Calculated properties

Formula, Case, Theory, Remark, Result
amorphous Al2O3, Si on O's site, HSE06, this method failed its lab check; a learned potential made the glass, "standard deviation of the thermodynamic transition level ε(+2/+1) with respect to the VBM, over sites 0.36 eV; standard deviation of the thermodynamic transition level ε(+1/0) with respect to the VBM, over sites 0.44 eV; standard deviation of the thermodynamic transition level ε(0/-1) with respect to the VBM, over sites 0.20 eV; standard deviation of the thermodynamic transition level ε(-1/-2) with respect to the VBM, over sites 0.30 eV; standard deviation of the thermodynamic transition level ε(+2/0) with respect to the VBM, over sites 0.35 eV; standard deviation of the thermodynamic transition level ε(0/-2) with respect to the VBM, over sites 0.18 eV"
a-SiO2, interstitial Ag (Ag_i), HSE06, this method failed its lab check; a learned potential made the glass; HSE06 spreads holes too much in silica, "standard deviation of the thermodynamic transition level ε(+1/0) with respect to the VBM, over sites 0.22 eV; standard deviation of the thermodynamic transition level ε(0/-1) with respect to the VBM, over sites 0.27 eV"
a-ZrO2, S incorporated on the O site (S_O), HSE06, this method failed its lab check; a learned potential made the glass, "standard deviation of the thermodynamic transition level ε(+2/+1) with respect to the VBM, over sites 0.38 eV; standard deviation of the thermodynamic transition level ε(+1/0) with respect to the VBM, over sites 0.39 eV; standard deviation of the thermodynamic transition level ε(0/-1) with respect to the VBM, over sites 0.18 eV; standard deviation of the thermodynamic transition level ε(+2/0) with respect to the VBM, over sites 0.36 eV"
a-HfO2, H incorporated on the O site (H_O), HSE06, this method failed its lab check; a learned potential made the glass; the carrier often lies away from the defect, "standard deviation of the thermodynamic transition level ε(+1/-1) with respect to the VBM, over sites 0.10 eV"
a-SiN1.333, interstitial Ag (Ag_i), HSE06, this method failed its lab check in oxides; a learned potential made the glass; often metastable; the carrier often lies away from the defect, "standard deviation of the thermodynamic transition level ε(+2/+1) with respect to the VBM, over sites 0.13 eV"
a-AlN, interstitial F (F_i), HSE06, this method failed its lab check in oxides; a learned potential made the glass; the carrier often lies away from the defect, "standard deviation of the thermodynamic transition level ε(0/-1) with respect to the VBM, over sites 0.18 eV"
a-La2O3, Sb incorporated on the La site (Sb_La), HSE06, this method failed its lab check; a learned potential made the glass, "standard deviation of the thermodynamic transition level ε(+2/+1) with respect to the VBM, over sites 0.39 eV; standard deviation of the thermodynamic transition level ε(+1/0) with respect to the VBM, over sites 0.44 eV; standard deviation of the thermodynamic transition level ε(0/-1) with respect to the VBM, over sites 0.29 eV; standard deviation of the thermodynamic transition level ε(+2/0) with respect to the VBM, over sites 0.38 eV"
a-In2O3, Mo incorporated on the In site (Mo_In), HSE06, this method failed its lab check; a learned potential made the glass; often metastable, "standard deviation of the thermodynamic transition level ε(+2/+1) with respect to the VBM, over sites 0.23 eV"
amorphous MgAl2O4, O vacancy, HSE06, this method failed its lab check; a learned potential made the glass, "standard deviation of the thermodynamic transition level ε(+2/+1) with respect to the VBM, over sites 0.53 eV; standard deviation of the thermodynamic transition level ε(+1/0) with respect to the VBM, over sites 0.30 eV; standard deviation of the thermodynamic transition level ε(+2/0) with respect to the VBM, over sites 0.40 eV; standard deviation of the thermodynamic transition level ε(0/-2) with respect to the VBM, over sites 0.19 eV"
amorphous SrTiO3, Nb on Ti's site, HSE06, this method failed its lab check; a learned potential made the glass, "standard deviation of the thermodynamic transition level ε(+1/0) with respect to the VBM, over sites 0.17 eV"